Task: estimate the DFT-r2SCAN result for Na2Cu3Ge4O12 (P-1) (temperature: 300 K).
Answer: lattice contribution to the thermal conductivity 3.1 W/(m K), lattice contribution to thermal conductivity in the isotopically pure limit 3.1 W/(m K), lattice thermal conductivity at a grain size of 100 nm 2.5 W/(m K), lattice thermal diffusivity (D_lat) 1.2 mm²/s, ρc_v 2.55 MJ/(m³ K) and heat-capacity-weighted anharmonic phonon linewidth as a percentage of frequency 2.9

Q: What does DFT-r2SCAN give for Sr3Pd2Au3 (Cmcm)?
A: The plasma frequency is 2.99 eV, the RMS Fermi velocity is 5.26 ×10⁵ m/s, the ρ0 × λ is 31.6 ×10⁻¹⁶ Ω m², the smallest intraband plasma frequency is 2.65 eV, the ħω_p (max) is 3.39 eV and the ρλ along the most favorable axis is 28.6 ×10⁻¹⁶ Ω m².

Task: estimate the r2SCAN+rVV10 with HSE06 band edges result for P63/mmc BN(0001) on Fd-3m Ge(111).
Answer: Ev(BN) - Ev(Ge) -2.71 eV and Ec(BN) - Ec(Ge) 2.13 eV

Q: What does PET-OMAD-S (machine-learned potential) give for ZnCuSnSiAs4 (I-4)?
A: The aggregate shear-wave velocity VS is 2.148 km/s and the elastic Debye temperature θD is 254.6 K.

Q: What does GLLB-SC give for C4Cl4S3 (P-1) (at p = 3 GPa)?
A: The electron band mass is 1.53 m_e.

Q: What does r2SCAN+U give for Ba2NiF6 (P-3m1)?
A: The bulk modulus B0 is 81 GPa.

Task: estimate the DFT-r2SCAN result for SrCu(OH)4·H2O (P2/c).
Answer: root-mean-square displacement of Sr along one axis at 298 K 0.106 Å, root-mean-square displacement of Cu along one axis at 298 K 0.103 Å, root-mean-square displacement of O along one axis at 298 K 0.127 Å and root-mean-square displacement of H along one axis at 298 K 0.201 Å

Task: estimate the r2SCAN+U result for MgMo2O4 (Fd-3m) (remark: without scattering by spins).
Answer: a-axis lattice thermal conductivity κ_lat at 300 K (r2SCAN+U, phonon BTE) 31.31 W/(m K), κ_lat,b (300 K, BTE, r²SCAN+U) 31.31 W/(m K), κL along c at 300 K (r2SCAN+U, phonon BTE) 31.31 W/(m K), maximum directional κL at 300 K from the r2SCAN+U phonon Boltzmann transport equation 31.31 W/(m K) and directionally averaged isotopically pure lattice thermal conductivity κ_lat at 300 K from the Boltzmann transport equation with r²SCAN+U 33.84 W/(m K)

Task: estimate the DFT-r2SCAN result for ZrTaAg (P4/nmm).
Answer: ratio of absorption cross-section to particle volume for a small sphere suspended in water at wavelengths of 400 to 700 nm 13 μm²/μm³ and ratio of absorption cross-section to particle volume for a small sphere suspended in water at wavelengths of 700 to 1350 nm 5.3 μm²/μm³

Task: estimate the DFT-r2SCAN result for CaIr4Sn6 (I-42m).
Answer: g(EF) 0.19 per eV per atom

Q: What does DFT-r2SCAN give for V11Pt (Immm)?
A: The V 3d contribution to N(EF) in states per eV per V atom is 0.95 and the Pt 5d contribution to N(EF) in states per eV per Pt atom is 0.14.

Q: What does MACE-MPA-0 (machine-learned potential) give for Ta2WSiC4 (P3m1) (remark: without LO-TO splitting)?
A: The highest optical phonon frequency at Γ is 590 cm^-1.